* InGa$_{5}$Sb$_{29}$ (space group No. 156): DFT (PBEsol) unit-cell volume 1029 Å³, number of formula units Z 1
* Ga$_{2}$TaO$_{5}$ (space group No. 58): r2SCAN meta-GGA cell volume 419.5 Å³, number of formula units Z 4, volume per atom 13.11 Å³
* La4GdSe5 (space group R-3m): r2SCAN+rVV10 unit-cell volume (hexagonal axes) 819.9 Å³, number of atoms in the cell 30, volume per atom 27.33 Å³
* GaVO$_{4}$ (space group No. 65): DFT (PBEsol) cell volume V 118.0 Å³, number of atoms in the cell 12
* TiAuIn (space group F-43m): DFT-LDA unit cell volume 237.1 Å³, number of atoms in the cell 12
* Li$_{3}$MnSc$_{2}$S$_{6}$ (space group No. 12): r2SCAN meta-GGA conventional cell volume (24 atoms) 417.1 Å³
* AgSn$_{2}$ (space group No. 166): HSE06 hybrid DFT volume of the conventional unit cell (hexagonal axes, 9 atoms) 231.6 Å³
* AgSnSb (space group No. 198): DFT (PBEsol) unit-cell volume 297.1 Å³, number of atoms in the cell 12, volume per atom 24.76 Å³
* CsCuTe (space group No. 11): r2SCAN meta-GGA cell volume V (6 atoms) 254.8 Å³
* CaMgGe (space group F-43m): PBE+D3 cell volume 306.2 Å³, number of formula units Z 4
* VWN$_{2}$ (space group No. 44): RPBE cell volume V 77.59 Å³, number of formula units Z 2, volume per atom 9.699 Å³
* KSeO4 (space group P-1): vdW-DF-cx unit cell volume (12 atoms) 197.0 Å³
* SrLaGaSnO6 (space group Pc): HSE06 hybrid DFT unit cell volume (Z = 2) 250.2 Å³
* NiSn (space group No. 12): DFT-LDA volume of the conventional unit cell 250.7 Å³, number of formula units Z 8
* Ba2ZrVS6 (space group Fm-3m): r2SCAN meta-GGA unit cell volume (Z = 4) 932.0 Å³
* Ti$_{2}$PdSi$_{2}$ (space group No. 127): r2SCAN meta-GGA cell volume V 147.1 Å³, number of formula units Z 2
* BaSrCu (space group No. 107): DFT (PBEsol) unit cell volume 209.3 Å³, number of atoms in the cell 6
* BiSb3SeTe5 (space group Pm): r2SCAN+D3(BJ) unit cell volume (Z = 1) 324.3 Å³
* MgKCl$_{3}$ (space group No. 148): r2SCAN meta-GGA volume of the unit cell (hexagonal axes) 799.3 Å³, number of formula units Z 6
* Mg5ZrPd6 (space group Immm): r2SCAN meta-GGA volume of the unit cell 392.2 Å³, number of formula units Z 2
* BaGa$_{3}$SbO$_{5}$ (space group No. 5): r2SCAN meta-GGA unit-cell volume 2595 Å³, number of atoms in the cell 160
* MnAsO2F (space group Pmn21): r2SCAN+U unit cell volume 145.5 Å³, number of formula units Z 2
* Zn$_{6}$STe$_{5}$ (space group No. 8): DFT (PBE) cell volume V (Z = 2) 668.5 Å³
* Ti$_{2}$NbAl$_{5}$ (space group No. 47): r2SCAN meta-GGA volume of the conventional unit cell (Z = 1) 127.5 Å³
* NiFe (space group No. 12): EAM (force field) unit-cell volume (Z = 4) 90.90 Å³, volume per atom 11.36 Å³
* YP3O9 (space group C2221): r2SCAN0 volume of the unit cell (Z = 4) 650.0 Å³
* La2MgTiO6 (space group P21/c): PBE+D3 cell volume V 244.0 Å³, number of atoms in the cell 20
* B4 ZnO: r2SCAN meta-GGA conventional cell volume 47.51 Å³, number of formula units Z 2
* BaO (space group No. 129): MACE-MPA-0+D3(BJ) (machine-learned potential) unit cell volume 87.06 Å³, number of atoms in the cell 4
* AcCuSbH (space group No. 156): r2SCAN meta-GGA volume of the conventional unit cell 82.20 Å³, number of atoms in the cell 4
* PdTl2F6 (space group Fm-3m): HSE06 hybrid DFT volume of the conventional unit cell (Z = 4) 680.1 Å³, volume per atom 18.89 Å³
* TiCrSi4C6 (space group Pmm2): r2SCAN meta-GGA unit cell volume 131.3 Å³, number of formula units Z 1, volume per atom 10.94 Å³